First-principles data

Q: What does DFT (r2SCAN) give for manganese monogermanide (MnGe) (P2_13)?
A: The vibrational entropy S_vib at T = 50 K is 5.6 J/(mol K), the vibrational entropy S_vib at T = 100 K is 21.0 J/(mol K), the vibrational entropy S_vib at T = 200 K is 47.8 J/(mol K), the vibrational entropy S_vib at T = 298 K is 66.0 J/(mol K), the vibrational entropy S_vib at T = 600 K is 99.8 J/(mol K) and the vibrational entropy S_vib at T = 1000 K is 125.0 J/(mol K).

Task: estimate the PBEsol+DMFT result for Ag1 Al6 Co6 Cu2 (Fmmm).
Answer: Sommerfeld constant 99.33 mJ/(mol K²)

Q: What does r²SCAN+rVV10 give for SrCoZnP (P4/nmm)?
A: The convex hull distance ΔE_hull is 142 meV atom⁻¹, the cohesive energy per atom is 3.62 eV/atom, the DOS at E_F is 0.44 per eV per atom, the unenhanced Sommerfeld coefficient γ is 4.12 mJ/(mol K²) and the density ρ is 5.11 g cm⁻³.

Task: estimate the DFT (r2SCAN) result for Gd3 Pd6 Sb5 (Pmmn).
Answer: convex hull distance ΔE_hull 37 meV atom⁻¹, cohesive energy per atom 4.42 eV/atom, DOS at E_F 0.40 per eV per atom, unenhanced Sommerfeld coefficient γ 13.3 mJ/(mol K²), density ρ 9.63 g cm⁻³ and SOC-corrected formation energy -0.885 eV/atom

Task: estimate the r²SCAN+rVV10 result for a-Y2O3-SiO2-ZrO2 (molar ratio 33.3:38.7:28) (remark: a learned potential made the glass).
Answer: phonon entropy at room temperature 2.23 k_B per atom and phonon zero-point energy 75.5 meV atom⁻¹

Task: estimate the DFT (r2SCAN) result for Cr3 Pt12 V1 (P4/mmm).
Answer: convex hull distance ΔE_hull 0.0 meV atom⁻¹, cohesive energy per atom 5.60 eV/atom, DOS at E_F 1.18 per eV per atom, unenhanced Sommerfeld coefficient γ 44.6 mJ/(mol K²), density ρ 17.89 g cm⁻³ and SOC-corrected formation energy -0.376 eV/atom

Task: estimate the DFT (r2SCAN) result for Hf4 N8 Nb1 Sc3 (R-3m).
Answer: convex hull distance ΔE_hull 34 meV atom⁻¹, cohesive energy per atom 7.11 eV/atom, DOS at E_F 0.25 per eV per atom, unenhanced Sommerfeld coefficient γ 9.4 mJ/(mol K²), density ρ 9.62 g cm⁻³ and SOC-corrected formation energy -1.967 eV/atom

Q: What does r²SCAN+rVV10 give for amorphous Al56Hf44 oxynitride with 5% N (remark: a learned potential made the glass)?
A: The phonon entropy at room temperature is 1.98 k_B per atom and the phonon zero-point energy is 80.0 meV atom⁻¹.